- CsNaCuP in P21/m: HSE06 hybrid DFT computed band gap 1.39 eV
- Hg2TcF6 in P-1: HSE06 hybrid DFT computed band gap 2.90 eV
- Y2ScCu3 in P4/mmm, (101) surface, 15.9 Å film: HSE06 hybrid DFT computed band gap 0.00 eV
- Cu3Mo2O9 in P-1: HSE06 hybrid DFT computed band gap 3.47 eV